Calculated properties

Calculations on SnPbSSe (No. 160) with LDA yield a cell volume V (hexagonal axes, Z = 3) of 301.8 Å³.

With HSE06+D3(BJ), we obtain for SrCa<sub>3</sub>S<sub>2</sub>Cl<sub>4</sub> (No. 6) a cell volume of 256.4 Å³ and a number of formula units Z of 1.

With SevenNet-l3i5+D3(BJ) (machine-learned potential), we obtain for CaAgTeCl (No. 12) a cell volume V of 416.9 Å³ and a number of atoms in the cell of 16.

Calculations on Pt3Se4Te2 (P3m1) with HSE06+D3(BJ) yield a cell volume (Z = 1) of 182.3 Å³.

Calculations on Ag<sub>2</sub>SnS<sub>2</sub>Te (No. 44) with PET-OMat-S (machine-learned potential) yield a cell volume of 334.6 Å³, a number of formula units Z of 2 and a volume per atom of 27.88 Å³.

With PBE, we obtain for A15 Ta<sub>3</sub>Sn a cell volume of 150.6 Å³ and a number of atoms in the cell of 8.

Calculations on Sc5InN6 (C2/m) with PET-OMat-S (machine-learned potential) yield a volume of the conventional unit cell (Z = 2) of 282.5 Å³ and a volume per atom of 11.77 Å³.

With PBEsol, we obtain for Al<sub>3</sub>PAs<sub>2</sub> (No. 36) a conventional cell volume of 528.0 Å³ and a number of formula units Z of 4.